Calculated properties

hybrid DFT (HSE06) predicts that MgAgAs-type ScAuSn(311) surface (half a plane of Au termination above Sn, from the bulk band edges) has a surface electron affinity of 3.80 eV.

DFT (r2SCAN) predicts that amorphous W52Ta26Si15P7 (remark: a learned potential made the glass) has a mass per unit volume of 15.4 g/cm^3.

a hydrogen-like model (on r2SCAN+rVV10's band mass) predicts that interstitial Be (Be_i) in tetragonal Hg4BeSe5 (I-4, No. 82) (remark: a hydrogen-like estimate) has a donor depth below Ec of 0.00 eV and a trap depth of the deepest defect level, relative to the nearest band edge of 0.01 eV.

r2SCAN+rVV10 gives Pd20Te7 (11-20) (R-3) on top of ZrO2 (001) (P4_2/nmc) (remark: this method failed a lab check: work of separation) an interface separation energy of 0.689 J/m2.